We ran r2SCAN+rVV10 on a W<sub>5</sub>Si<sub>3</sub>(110)/Mo<sub>5</sub>Si<sub>3</sub>(110) junction and found that its work of separation is 5.61 J/m², its shortest distance across is 2.51 Å and its contact potential is -0.184 eV.
When n-type conduction in Al1 As2 Na3 (Ibam, no. 72) is calculated with HSE06 with spin–orbit coupling, the Seebeck coefficient at 900 K (doping 1e+18 per cm³) is -474 μV/K, the Seebeck coefficient at 900 K (doping 1e+19 per cm³) is -290 μV/K and the Seebeck coefficient at 900 K (doping 1e+20 per cm³) is -168 μV/K.
We ran an independent-particle absorption spectrum (r2SCAN+U, shifted to HSE06's gap) on F4 Fe1 (Fdd2, no. 43) (gap: HSE06, wavelength: 193, thickness: 500) and found that its calculated height of the onset of absorption above the band gap is 0.14 eV, its refractive index at 193 nm is 1.60 and its birefringence at 193 nm is 0.283.
We ran PBEsol+DMFT at 600 K with a fixed double counting on Li1 Ni2 Rh1 (Cmmm, no. 65) and found that its magnetic ions' share of the states at the poorer edge of the gap by DMFT, taken as 0 if there is no gap or a wide band sets it is 0.00 %.